{"compound": "PtSn/AlGaAs2(001) metal-semiconductor junction", "method": "r2SCAN", "interface energy [J/m²]": 0.80}
{"compound": "AlN", "system": "vacancy–scandium complex (v_Al–Sc_Al)", "method": "r2SCAN", "remark": "Sc_Al–v_Al can rearrange into a lower defect; v_Al can rearrange into a lower defect", "binding energy (positive if they attract) (Sc_Al(0) + v_Al(+1) → Sc_Al–v_Al(+1)) [eV]": -0.04, "binding energy (positive if they attract) (Sc_Al(0) + v_Al(0) → Sc_Al–v_Al(0)) [eV]": 0.03, "binding energy (positive if they attract) (Sc_Al(0) + v_Al(-1) → Sc_Al–v_Al(-1)) [eV]": 0.24, "binding energy (positive if they attract) (Sc_Al(0) + v_Al(-2) → Sc_Al–v_Al(-2)) [eV]": 0.22, "binding energy (positive if they attract) (Sc_Al(0) + v_Al(-3) → Sc_Al–v_Al(-3)) [eV]": 0.32}
{"compound": "PbBiPuO6", "space_group": "P-31c", "method": "r2SCAN", "electron density of states mass [m_e]": 16, "effective density of conduction states at 300 K [per cm³]": 1.6e+21, "distance to the next conduction band of its spin [eV]": 0.00, "hole mass [m_e]": 2.8, "hole density of states mass [m_e]": 4.4, "effective density of valence states at 300 K [per cm³]": 2.3e+20}
{"compound": "W3Ru3Cd", "space_group": "Cm, no. 8", "method": "r2SCAN", "density [g/cm³]": 14.77, "energy above competing phases [meV/atom]": 81, "cohesive energy [eV/atom]": 6.21, "states at Fermi level [per eV per atom]": 0.68}
{"compound": "CH5PO3N2", "space_group": "P-1, no. 2", "method": "r2SCAN+rVV10", "elastic constant (C11) [GPa]": 84.4, "elastic constant (C12) [GPa]": 16.0, "elastic constant (C13) [GPa]": 19.8, "elastic constant (C22) [GPa]": 110, "elastic constant (C23) [GPa]": 11.0, "elastic constant (C33) [GPa]": 40.4}
{"compound": "Lu2SSe2", "space_group": "Immm, no. 71", "method": "SCAN", "hole mass (harmonic mean over directions) [m_e]": 0.375}
{"compound": "NiTeS", "space_group": "Pmn21, no. 31", "method": "r2SCAN", "mean Bader charge (Ni) [e]": 0.52, "mean Bader charge (Te) [e]": 0.18, "mean Bader charge (S) [e]": -0.70}
{"compound": "Cs2Ac2ZrSe6", "space_group": "C2/m", "system": "Cr on Zr's site", "method": "DD-RSH-CAM", "transition level above valence band (+1/-1) [eV]": 1.14, "transition level below conduction band (+1/-1) [eV]": 2.23, "transition level above valence band (-1/-2) [eV]": 2.19, "transition level below conduction band (-1/-2) [eV]": 1.18}